Simulation summary

With r²SCAN, we obtain for Zn2HfLa in P4/mmm a wavelength (dip in reflectance) of 550 nm and a reflectance (dip in reflectance) of 52 %.

Calculations on P2/c ScNbO4(010) on R-3c IrF3(10-11) with r2SCAN+rVV10 yield a work of separation of 0.95 J/m², a shortest distance across of 1.93 Å and an interface dipole of -1.66 eV.

With r²SCAN, we obtain for KNaPrNbO5 in P4/nmm (at 300 K) a lattice thermal conductivity of 3.0 W/(m K), an isotopically pure lattice thermal conductivity of 3.0 W/(m K), a lattice thermal conductivity in 100 nm grains of 2.2 W/(m K), a lattice thermal diffusivity of 1.3 mm²/s, an isochoric heat capacity of 2.20 MJ/(m³ K) and a heat capacity weighted anharmonic linewidth percent of frequency of 4.0.

Calculations on SnPb4S4Se in Imm2 with PET-OMat-S (machine-learned potential) yield a formation energy of -0.5 eV/atom.

With r²SCAN, we obtain for chalcopyrite zinc silicon arsenide a lattice thermal conductivity along a at 300 K by the Boltzmann equation in r2SCAN of 22.56 W/(m K), a lattice thermal conductivity along b at 300 K by the Boltzmann equation in r2SCAN of 22.56 W/(m K), a lattice thermal conductivity along c at 300 K by the Boltzmann equation in r2SCAN of 20.80 W/(m K), a free path beyond which half of the heat is carried at 300 K by the Boltzmann equation in r2SCAN of 254.0 nm, a mean lattice thermal conductivity with one isotope of each element at 300 K by the Boltzmann equation in r2SCAN of 22.85 W/(m K) and a share of the heat-carrying phonons' scattering that is by four-phonon collisions at 300 K by the Boltzmann equation in r2SCAN of 9.5 %. Measurements on it find a thermal conductivity of 14 W/(m K) (298 K) and a thermal conductivity of 0.14 W/(cm K) (300 K).

Calculations on C7H6N4S in P-1 with r2SCAN+rVV10 yield a highest phonon frequency of 3137 cm-1, a mean phonon frequency of 1037 cm-1, a Debye temperature of the mean phonon frequency of 1990 K, a widest phonon gap of 751 cm-1, a zero point energy of 192.9 meV/atom and an isochoric specific heat at 298 K of 1.05 J/(g K).

With r²SCAN, we obtain for Hf2Rh4Pt2B in I4/mmm a volume of 15 Å³/atom.

Calculations on a neutral Se vacancy in In3AsSe3 in R3m (Se-rich) with r2SCANh yield a formation energy of 2.7 eV.

With PET-MAD-S 1.6 (machine-learned potential), we obtain for ZnK3F6 in P-1 a lowest optical phonon at the zone centre (negative if imaginary) of 68.72 cm⁻¹.

With r²SCAN, we obtain for Fe5Si3 in Cmmm a density of 7.24 g/cm³, an energy above competing phases of 38 meV/atom, a cohesive energy of 4.87 eV/atom and a states at Fermi level of 0.24 per eV per atom. As measured, Fe5Si3 (hexagonal, P63/mcm) has a density of 6.55 g/cm³.

Calculations on aluminum on the silicon site (AlSi) in titanium orthosilicate in F-43m with r2SCAN with HSE06 band edges (remark: further charges may be stable) yield a unpaired electrons (charge 0) of 1 and a unpaired electrons (charge -1) of 0.00.

With r²SCAN, we obtain for Pd4SrP6 in C2/c a hole mass (along b) of 0.33 m_e, a hole mass (at 8° from a) of 0.38 m_e and a hole mass (at 8° from the normal to the ab plane) of 0.80 m_e.

With r2SCAN+rVV10, we obtain for C9H11NO6S in P-1 an elastic constant (C11) of 28.7 GPa, an elastic constant (C12) of 8.0 GPa, an elastic constant (C13) of 9.2 GPa, an elastic constant (C22) of 23.2 GPa, an elastic constant (C23) of 17.4 GPa and an elastic constant (C33) of 38.5 GPa.

With r²SCAN, we obtain for PdAu8Sn2 in Immm an absorption of a small sphere in water (400 to 700 nm) of 20 μm²/μm³ and an absorption of a small sphere in water (700 to 1350 nm) of 3.1 μm²/μm³.

Calculations on Zr21Sc15B4C36 in Cm with r²SCAN yield a density of 5.24 g/cm³, an energy above competing phases of 48 meV/atom, a cohesive energy of 7.10 eV/atom and a states at Fermi level of 0.23 per eV per atom.

Calculations on Pt2PdLa in R-3m with r²SCAN yield a unscreened plasma energy of free electrons of 2.96 eV, a least unscreened plasma energy over polarisations of 2.31 eV, a lowest plasmon of 10.29 eV, a plasmonic quality −ε1/ε2 at 633 nm of 0.13, a sunlight absorbed by an opaque piece of 42 % and a daylight through a 10 nm film of 21 %.

Calculations on SnTaSe4 in C2/m with HSE06+D3(BJ) yield a density of states within about 0.2 eV of the Fermi level of 0.341 states/eV per atom.

With r2SCAN shifted to the HSE06 gap, we obtain for ReCdO4Cl in C2/m a refractive index at long wavelengths of 1.82, an electronic permittivity of 3.30, a refractive index at 589 nm of 1.86, a birefringence at long wavelengths of 0.032, a birefringence at 589 nm of 0.034 and a Abbe number of 28.

With r2SCAN + SOC, we obtain for hole-type charge carriers in yttrium pyrogermanate in P43212 (remark: The holes are so heavy that they may hop rather than move in bands, which the calculation assumes) a Seebeck coefficient at 900 K (doping 1e+18 per cm³) of 889 μV/K, a Seebeck coefficient at 900 K (doping 1e+19 per cm³) of 691 μV/K, a Seebeck coefficient at 900 K (doping 1e+20 per cm³) of 493 μV/K and a Seebeck coefficient at 900 K (doping 1e+21 per cm³) of 295 μV/K.

Calculations on Ag3P11 in Cm (at 3 GPa) with HSE yield a calculated smallest direct gap of 1.883 eV.

With r²SCAN, we obtain for MoCa3N4 in Pmn21 a highest polar longitudinal frequency of 861 cm-1.

With r²SCAN, we obtain for Mg2Na2F7 in Fd-3m a states at the Fermi level of 1.08 per eV per atom.

Calculations on half-Heusler BiMgLi in F-43m (at T = 300 K) with r2SCAN+rVV10 yield a median free path (heat carriers) of 120 nm, a median speed (heat carriers) of 2.0 km/s and a median lifetime (heat carriers) of 49 ps.

Calculations on Ni6Sc2Si in P-3m1 with r²SCAN yield an absorption of a small sphere in water (400 to 700 nm) of 16 μm²/μm³ and an absorption of a small sphere in water (700 to 1350 nm) of 4.2 μm²/μm³.